{"compound": "cubic Sr2Ge (distrontium germanide)", "space_group": "Fm-3m", "method": "r2SCAN", "conduction-band Fröhlich electron–phonon coupling constant": 0.860, "electron polaron binding energy [meV]": 17, "polaron mass for electrons [m_0]": 0.70, "dimensionless Fröhlich hole–phonon coupling constant": 1.13, "stabilisation energy of the hole polaron [meV]": 23, "polaron effective mass m_p* (holes) [m_0]": 1.5}
{"compound": "orthorhombic Rb2CdO2", "space_group": "Pbcn", "method": "r2SCAN", "conduction-band Fröhlich electron–phonon coupling constant": 2.62, "electron polaron binding energy [meV]": 89, "polaron mass for electrons [m_0]": 0.64, "mean polar LO phonon energy [meV]": 33}
{"compound": "monoclinic Ba2CaAl2P4", "space_group": "C2/m", "method": "r2SCAN+rVV10 and r2SCAN", "conduction-band Fröhlich electron–phonon coupling constant": 0.822, "electron polaron binding energy [meV]": 27, "polaron mass for electrons [m_0]": 0.41, "dimensionless Fröhlich hole–phonon coupling constant": 1.19, "stabilisation energy of the hole polaron [meV]": 40, "polaron effective mass m_p* (holes) [m_0]": 1.0}
{"compound": "clinopyroxene calcium magnesium metasilicate", "method": "r2SCAN", "conduction-band Fröhlich electron–phonon coupling constant": 2.15, "electron polaron binding energy [meV]": 164, "polaron mass for electrons [m_0]": 0.70, "dimensionless Fröhlich hole–phonon coupling constant": 6.51, "mean polar LO phonon energy [meV]": 74}